DFT results

Formula & Symmetry & Case & Functional & Remark & Result & experiment \\
\hline
Mg5PdPb & P4/mmm & - & r2SCAN meta-GGA & - & nearest-neighbour bond length d(Mg–Pd) 2.71 Å; shortest Mg–Mg distance 2.90 Å; nearest-neighbour bond length d(Mg–Pb) 3.15 Å & - \\
LaSeF & P63/mmc & Zr on La's site & r2SCAN with HSE06 band edges & further charges may be stable & (+1/0) level relative to the valence band maximum 2.26 eV; (+1/0) level's depth below the conduction band minimum 0.37 eV & - \\
Hf5CuPb3 & P63/mcm & neutral Vac_Cu, Cu-rich growth conditions & r2SCAN meta-GGA & - & unrelaxed E_form 0.88 eV; Δμ_tot 0.0 μB & - \\
CuAsF6 (copper(I) hexafluoroarsenate) & Fm-3m & - & r2SCAN meta-GGA & - & Cu 3d PDOS per atom integrated over occupied states 9.6; copper 3d band centre (filled states only, Fermi level at zero) -0.58 eV; As 4s PDOS per atom integrated over occupied states 0.8; arsenic 4s band centre (filled states only, Fermi level at zero) -12.00 eV; As 4p PDOS per atom integrated over occupied states 0.9; arsenic 4p band centre (filled states only, Fermi level at zero) -9.41 eV & - \\
Ge2Se3(01-15) slab & R-3m & top layer half a plane of Ge2Se, then Se & r2SCAN+rVV10 & - & isotropic part of the surface stress tensor (positive for tension) 0.9 N/m & - \\
Y6Ru5Rh & Immm & - & r2SCAN meta-GGA & - & reflectance at 450 nm 35 %; reflectance at 550 nm 43 %; reflectance at 633 nm 49 %; reflectance at 650 nm 50 % & - \\
Sc6IrTe2 & P-62m & - & r2SCAN meta-GGA & - & Bader volume averaged over Sc sites 13.9 Å³; Bader volume averaged over Ir sites 39.8 Å³; Bader volume averaged over Te sites 37.8 Å³ & - \\
Hf2CoNi & P4/mmm & - & r2SCAN meta-GGA & - & Hf 5d PDOS per atom integrated over occupied states 3.2; hafnium 5d band centre (filled states only, Fermi level at zero) -2.69 eV; Co 3d PDOS per atom integrated over occupied states 7.8; cobalt 3d band centre (filled states only, Fermi level at zero) -2.56 eV; Ni 3d PDOS per atom integrated over occupied states 8.8; nickel 3d band centre (filled states only, Fermi level at zero) -2.46 eV & - \\
AlB2-type TaB2 & P6/mmm & - & RPA@r2SCAN & - & formation energy -0.67 eV/atom & formation enthalpy = -209.2 kJ/mol (hexagonal, 298 K) \\
K2TaBiO6 & Fm-3m & - & DFT (PBEsol) & doubtful & static dielectric constant 28.3 & - \\
CuAu3(111) (Pm-3m)/BiNbO4(010) (Pnna) stack & - & - & r2SCAN+rVV10 & - & minimum interfacial distance 3.05 Å; interfacial dipole shift 1.02 eV & - \\
TiNbAl & Imm2 & - & r2SCAN meta-GGA & - & room-temperature resistivity 54.7 μΩ cm & - \\
Sr2Bi2O2Se3 & C2/m & N_Se, 2a position (0, 0, 0), optimal growth conditions for forming this defect & r2SCAN with HSE06 band edges & - & formation energy for EF in the middle of the band gap 2.87 eV & - \\
Rb3AuCl6 & P21/c & - & r2SCAN+rVV10 & - & energy above the ground-state hull 19 meV/atom; cohesion energy 3.02 eV/atom; crystallographic density Dx 3.69 g/cm³; formation enthalpy with spin-orbit coupling -1.609 eV/atom & - \\
AgCuCdSiSe4 & I-4 & - & DFT (PBEsol) & - & isotropic shear modulus μ (Hill approximation) 19.96 GPa; modulus of elasticity (Hill average) 54.25 GPa; single-crystal elastic constant C11 83.30 GPa; single-crystal elastic constant C12 57.58 GPa; single-crystal elastic constant C13 55.16 GPa & - \\
Rb2Mg(CO3)2 & R-3m & - & r2SCAN meta-GGA & - & mn* parallel to the (001) plane 1.1 m_0; electron effective mass along c 3.0 m_0 & - \\
Mg3GeO5 & P63mc & - & r2SCAN meta-GGA & - & formation energy -2.49 eV/atom & - \\
CrTiWO6 & P42nm & - & r2SCAN+U & - & nearest-neighbour bond length d(Ti–O) 1.91 Å; nearest-neighbour bond length d(W–O) 1.93 Å; nearest-neighbour bond length d(Cr–O) 1.97 Å & - \\
olivine-type Mg2GeSe4 & - & Sb_Ge, under the most favorable growth conditions for the defect & r2SCAN with HSE06 band edges & - & formation energy for EF in the middle of the band gap 0.85 eV & - \\
Zr3SnP & Cmcm & - & r2SCAN meta-GGA & - & formation energy -0.97 eV/atom & - \\
Ag2Ga2TeSe3 & C2 & - & evGW0@r2SCAN & - & theoretical E_gap 1.32 eV & - \\
SrZr3O4F6 & Fm-3m & - & r2SCAN meta-GGA & - & formation energy -4.00 eV/atom & - \\
Ce4Mg7Ge6 & C2/m & - & r2SCAN meta-GGA & - & net spin moment 0.32 μ_B/atom & - \\
Na3Mg2US6 & C2/m & - & r2SCAN meta-GGA & - & G 30.5 GPa; E-modulus 76.2 GPa; negative ratio of transverse to axial strain 0.25; crystallographic density Dx 3.66 g/cm³; inverse volume compressibility 50.3 GPa; A^U 0.12 & - \\
V5O12 & C2 & - & HSE06 hybrid DFT & - & high-frequency relative permittivity 4.29; refractive index n 2.07; refractive index anisotropy (Δn) 0.190; reflectance in the transparent region below the gap 0.122; electronic contribution to the polarizability 29.6 Å³ per formula unit & - \\
MgHfNi4 & F-43m & -2.4% biaxial strain parallel to (001) & DFT (PBEsol) & - & atomic volume 12.5 Å³ per atom & - \\
Zr2Ga & P-62m & - & r2SCAN meta-GGA & - & slope of ln(magnetic moment) vs. ln(volume) 3.07; inverse volume compressibility 110 GPa & - \\
VP(10-10) (P63/mmc)/BAs(100) (F-43m) stack, fit 2 & - & - & r2SCAN+rVV10 & - & minimum interfacial distance 1.95 Å; interfacial dipole shift -0.490 eV & - \\
PbC2O4 (lead oxalate) & P-1 & - & r2SCAN+rVV10 & - & energy above the ground-state hull 70 meV/atom; cohesion energy 5.59 eV/atom; crystallographic density Dx 5.47 g/cm³; formation enthalpy with spin-orbit coupling -1.272 eV/atom & formation enthalpy = -851.4 kJ/mol (298 K) \\
BaPbIn4O8 & Pm & - & LAK & doubtful: it includes the strain energy of another functional's geometry & formation energy -1.92 eV/atom & - \\
Mg5Ga6O14 & Cmc21 & - & r2SCAN meta-GGA & - & theoretical E_gap 3.34 eV & - \\
RbCdAsF6 & P312 & - & r2SCANh & - & theoretical E_gap 5.42 eV & - \\